Calculated properties

## orthorhombic BiSn2Ag7Mg2 (Cmmm, no. 65)
r2SCAN results
states at the Fermi level: 0.33 per eV per atom

## orthorhombic Sn2Pd2Rh (Cmc2_1, no. 36)
r2SCAN results
states at the Fermi level: 0.42 per eV per atom

## tetragonal Pt2CaGeSi (P4/nmm, no. 129)
r2SCAN results
states at the Fermi level: 0.44 per eV per atom

## Ta4Rh2N (Fd-3m)
r2SCAN results
states at the Fermi level: 0.62 per eV per atom

## Ba3AgBi6Se13 (P21/m)
r²SCAN+rVV10 results
states at the Fermi level: 0.23 per eV per atom

## orthorhombic Zn3Pd2Sr (Cmcm, no. 63)
r2SCAN results
states at the Fermi level: 0.37 per eV per atom

## trigonal Sn6BaTe8 (P-3, no. 147)
r²SCAN+rVV10 results
states at the Fermi level: 0.47 per eV per atom

## monoclinic FeTbGe2 (P2_1/m, no. 11)
r2SCAN results
states at the Fermi level: 0.48 per eV per atom

## Zr4Ru7Si6 (Im-3m)
r2SCAN results
states at the Fermi level: 0.51 per eV per atom

## monoclinic FeGeP6 (C2/m, no. 12)
r2SCAN results
states at the Fermi level: 0.088 per eV per atom

## orthorhombic Al3Cu3Ti2 (Pmmm, no. 47)
r2SCAN results
states at the Fermi level: 0.65 per eV per atom

## tetragonal Sn4VHf (I4/mcm, no. 140)
r2SCAN results
states at the Fermi level: 0.42 per eV per atom